Calculated properties

DFT-HSE06 predicts that CuHfSnS$_3$ [Pmma] has a calculated bandgap of 0.0 eV. DFT-r2SCAN predicts that TiNbCr [Imma] has a plasma frequency ω$_p$ of 2.92 eV, an RMS Fermi velocity of 2.38 ×10⁵ m/s, a bulk resistivity × electron mean free path of 15.4 ×10⁻¹⁶ Ω m², a lowest plasma frequency ω$_p$ of 1.99 eV, a maximum plasma frequency of 3.69 eV and a figure of merit ρλ along the optimal transport axis of 10.8 ×10⁻¹⁶ Ω m². r2SCAN+rVV10 gives the hexagonal SrP (10$\bar{1}$0)/CrVO4-type InVO$_4$ (001) interface a work of separation per unit area of 2.09 J m-2, a minimum atom–atom distance between film and substrate of 2.40 Å and an interface dipole of -0.61 eV. r2SCAN+rVV10 shifted to the HSE06 gap predicts that PbLa$_2$Br$_8$ [C2/m] has a n$_∞$ of 2.08, a high-frequency dielectric constant of 4.31, a real part of the complex refractive index at 589 nm of 2.15, a birefringence in the long-wavelength limit of 0.134, a 589 nm birefringence of 0.160 and a reciprocal dispersive power of 19. DFT-r2SCAN predicts that Cs$_3$Mo$_2$O$_6$F$_3$ [P6$_3$/mmc] has a ratio of bulk modulus to shear modulus of 2.03, a speed of longitudinal sound waves of 2.99 km s⁻¹, a sound velocity v$_T$ (shear mode) of 1.63 km s⁻¹, an average elastic wave velocity v$_m$ of 1.82 km s⁻¹, a θ$_{Debye}$ of 202 K and a minimum phonon thermal conductivity of 0.48 W/mK. DFT-PBEsol gives ordered Ga$_{1.5}$Al$_{0.5}$NAs [Cm] a density of states N(E) averaged over approximately E$_F$ ± 0.2 eV of 0.079 states/eV per atom. DFT-r2SCAN gives yttrium sesquioxide [Pbca] an electron effective mass m* of 2.00 m0. DFT-r2SCAN predicts that Mg$_2$ZnSe$_2$S [Cmc2$_1$] has a m$_h$* (∥ c) of 0.58 m0, a b-axis hole mass m$_h$,b of 2.1 m0 and a hole mass along the a-axis of 2.2 m0. HISS predicts that Li$_3$Tl [Fm$\bar{3}$m] ((111) in-plane biaxial strain of +1%) has a softest optical mode frequency at q = 0 (negative if unstable) of 177.6 1/cm. r2SCAN+SOC gives hole carriers in ZnAl$_2$B$_{28}$ [P1] (remark: The undoped crystal's own electrons and holes change the coefficient by 10 μV/K or more up to 10¹⁹ per cm³ at 900 K, and the second set's often at heavier doping and lower temperature too. Those values hang on the gap, and on giving electrons and holes the same relaxation time. r2SCAN usually makes a gap too narrow. HSE06 gives these bands a gap of 1.27 eV) a maximum PF/τ at 300 K of 9.2 ×10¹⁰ W/(m K² s), a maximum PF/τ at 600 K of 18 ×10¹⁰ W/(m K² s) and a maximum PF/τ at 900 K of 23 ×10¹⁰ W/(m K² s). DFT-r2SCAN predicts that V$_{13}$Al$_3$ [Amm2] has a per-atom electron population of the occupied V(3d) states of 3.9, an E$_F$-referenced center of mass of the occupied V 3d partial DOS of -1.72 eV, a per-atom electron population of the occupied Al(3p) states of 2.7 and an E$_F$-referenced center of mass of the occupied Al 3p partial DOS of -2.85 eV. DFT-HSE06 predicts that interstitial H in RbNa2TmF6 [R3] (remark: 4f levels left out) has a (−1/+1) transition level above the valence band of 6.07 eV and a (−1/+1) transition level below the conduction band of 2.45 eV. r2SCAN with HSE06 band edges gives Sn substituting for Dy in dysprosium sesquioxide [Ia$\bar{3}$] (Wyckoff site 8a, (x, y, z) = (0, 0, 0), atomic chemical potentials minimizing the defect formation energy) a formation energy (E$_F$ = E$_g$/2) of 0.15 eV. DFT-HSE06 predicts that Ba$_2$Sr$_5$B$_4$S$_{13}$ [C2/c] has a V/N of 24 A^3/atom. r2SCAN+rVV10 predicts that Ag$_8$Sn$_3$WTe$_4$S$_8$ [Cm] has a ΔE$_f$ of -0.2 eV per atom. DFT-r2SCAN predicts that YNi2Ge2 [P4/nmm] has a L* of 72, a redness (a*) of 2, a CIE 1976 b* coordinate of 5 and a CIELAB chroma C* of 5.